{"formula": "trigonal GeBi2Sb2Te7", "sg": "P-3m1", "xc": "rev-vdW-DF2", "cell volume [Å³]": 388.9, "number of atoms in the cell": 12}
{"formula": "cubic ScInCs2H6", "sg": "Fm-3m", "xc": "PBEsol", "conventional cell volume [Å³]": 734.2, "number of formula units Z": 4}
{"formula": "trigonal SnCuAg2", "sg": "P3m1", "xc": "r2SCAN", "unit cell volume (Z = 3) [Å³]": 218.6, "volume per atom [Å³]": 18.22}
{"formula": "In2Sn", "sg": "C2/m", "xc": "r2SCAN", "unit-cell volume [Å³]": 320.4, "number of atoms in the cell": 12}
{"formula": "tetragonal ZnNb2Ti", "sg": "P4/mmm", "xc": "r2SCAN", "unit cell volume (Z = 1) [Å³]": 66.52}
{"formula": "tetragonal Mg2PdIr2MnTi2", "sg": "P-4m2", "xc": "PET-OMat-S (machine-learned potential)", "unit cell volume [Å³]": 119.2, "number of atoms in the cell": 8}
{"formula": "NaPF6", "sg": "R-3", "xc": "r2SCAN", "unit cell volume (hexagonal axes, 24 atoms) [Å³]": 302.2}
{"formula": "tetragonal barium dioxide", "xc": "r2SCAN", "cell volume [Å³]": 99.52, "number of atoms in the cell": 6}